According to r2SCAN+rVV10, Cl₆ILi₂Na in P1, no. 1 has a hole mass (at 24° from the normal to the bc plane) of 1.7 m_e, a hole mass (at 8° from [111]) of 6.3 m_e and a hole mass (at 20° from [01−1]) of 17 m_e.

At the r2SCAN level, K₃S₆Sc₂Y in C2/m, no. 12 shows a hole mass (along a) of 0.58 m_e, a hole mass (along b) of 0.58 m_e and a hole mass (normal to the ab plane) of 4.7 m_e.

At the r2SCAN+rVV10 level, NpPb₂S₆Tl₃ in C2/m, no. 12 shows a hole mass (along b) of 3.1 m_e, a hole mass (at 9° from a) of 3.5 m_e and a hole mass (at 9° from the normal to the ab plane) of 5.1 m_e.

At the r2SCAN+rVV10 level, C₁₃H₁₄N₂O in P1̄, no. 2 shows a hole mass (at 8° from [011]) of 1.1 m_e, a hole mass (at 5° from the normal to the bc plane) of 2.7 m_e and a hole mass (at 20° from [1−11]) of 17 m_e.

According to r2SCAN+rVV10, CsHgNaTe₂ in I4̄m2, no. 119 has a hole mass (in the ab plane) of 2.0 m_e and a hole mass (along c) of 0.18 m_e.

According to r2SCAN+U, Cu2InCrO4 in P-3m1 has a hole mass (in the ab plane) of 2.2 m_e and a hole mass (along c) of 5.7 m_e.

At the r2SCAN level, Ag₄I₂O₄Se in Pna2₁, no. 33 shows a hole mass (along b) of 1.6 m_e, a hole mass (along c) of 1.6 m_e and a hole mass (along a) of 3.0 m_e.

At the r2SCAN+rVV10 level, Bi₃Rb₃Te₈U in R3̄m, no. 166 shows a hole mass (in the ab plane) of 9.8 m_e.

According to r2SCAN+rVV10, RbTl2TaSe4 in I-42m has a hole mass (in the ab plane) of 0.53 m_e and a hole mass (along c) of 1.4 m_e.

According to r2SCAN+rVV10, Ag₂BaCl₆Cs₂ in C2/m, no. 12 has a hole mass (along b) of 1.9 m_e, a hole mass (at 4° from [10−1]) of 2.4 m_e and a hole mass (at 25° from the normal to the ab plane) of 9.8 m_e.

At the r2SCAN+U level, B₂NiO₆Sn in R3̄, no. 148 shows a hole mass (in the ab plane) of 1.5 m_e and a hole mass (along c) of 3.5 m_e.

At the r2SCAN level, CmCl3 in P63/m shows a hole mass (in the ab plane) of 4.4 m_e and a hole mass (along c) of 2.9 m_e.

According to r2SCAN+rVV10, C4H12Cu2F4N2O4 in C2/c has a hole mass (at 16° from [101]) of 3.4 m_e and a hole mass (along b) of 27 m_e.

According to r2SCAN+U, Ba₅Ho₈Mn₄O₂₁ in I4/m, no. 87 has a hole mass (in the ab plane) of 37 m_e and a hole mass (along c) of 19 m_e.

At the r2SCAN+rVV10 level, As₂HgK₂Na₂ in R3̄m, no. 166 shows a hole mass (in the ab plane) of 3.2 m_e and a hole mass (along c) of 3.6 m_e.

At the r2SCAN level, AsCdO₆Sb in P3̄1c, no. 163 shows a hole mass (in the ab plane) of 12 m_e and a hole mass (along c) of 3.6 m_e.

According to r2SCAN+rVV10, As₂K₄PdS₈ in P1̄, no. 2 has a hole mass (at 6° from b) of 1.8 m_e, a hole mass (at 17° from c) of 4.8 m_e and a hole mass (at 18° from the normal to the bc plane) of 12 m_e.

At the r2SCAN level, CsF₆NaTi in Pbcm, no. 57 shows a hole mass (along c) of 4.7 m_e.

At the r2SCAN level, HfNa₂O₈P₂ in P3̄, no. 147 shows a hole mass (in the ab plane) of 8.0 m_e and a hole mass (along c) of 6.2 m_e.

At the r2SCAN+rVV10 level, Tl2TaCl4F2 in C2/m shows a hole mass (along b) of 2.7 m_e and a hole mass (along a) of 3.6 m_e.

According to r2SCAN, dimagnesium cobalt pentahydride in I4mm, no. 107 has a hole mass (in the ab plane) of 0.82 m_e and a hole mass (along c) of 0.57 m_e.

At the r2SCAN+rVV10 level, C14H22N8O12 in P-1 shows a hole mass (at 4° from b) of 20 m_e.

According to r2SCAN+rVV10, C₆H₁₀O₂S in Pnma, no. 62 has a hole mass (along a) of 4.3 m_e, a hole mass (along c) of 9.6 m_e and a hole mass (along b) of 12 m_e.

At the r2SCAN+U+rVV10 level, caesium manganese chloride in R3̄m, no. 166 shows a hole mass (in the ab plane) of 5.7 m_e.

According to r2SCAN+rVV10, BiCdSe2Br in Pnma has a hole mass (along a) of 1.4 m_e, a hole mass (along c) of 2.0 m_e and a hole mass (along b) of 2.2 m_e.

At the r2SCAN+rVV10 level, SSb₂Te₂ in R3̄m, no. 166 shows a hole mass (in the ab plane) of 0.17 m_e and a hole mass (along c) of 0.13 m_e.

According to r2SCAN, Ba₃Ga₂HfO₈ in P3̄m1, no. 164 has a hole mass (in the ab plane) of 4.1 m_e and a hole mass (along c) of 11 m_e.

According to r2SCAN+U, Fe2Cr3O12 in P-1 has a hole mass (at 15° from [1−10]) of 7.3 m_e and a hole mass (along [110]) of 16 m_e.

At the r2SCAN+rVV10 level, RbSrSbCl6 in P312 shows a hole mass (in the ab plane) of 14 m_e and a hole mass (along c) of 5.1 m_e.

According to r2SCAN+rVV10, Br₃IOs in Cc, no. 9 has a hole mass (at 3° from c) of 1.8 m_e, a hole mass (along b) of 7.4 m_e and a hole mass (at 3° from the normal to the bc plane) of 14 m_e.

According to r2SCAN, BaLaN₄Re in P2₁/m, no. 11 has a hole mass (along b) of 4.9 m_e, a hole mass (at 16° from the normal to the ab plane) of 7.2 m_e and a hole mass (at 16° from a) of 16 m_e.

According to r2SCAN, AgHf₂O₁₂P₃ in R3̄c, no. 167 has a hole mass (in the ab plane) of 6.5 m_e and a hole mass (along c) of 2.7 m_e.